crystal & symmetry & functional & total magnetic moment per atom [Bohr magnetons per atom] \\
\hline
LiBi$_3$O$_6$ & R3 & r2SCANh & 0.00 \\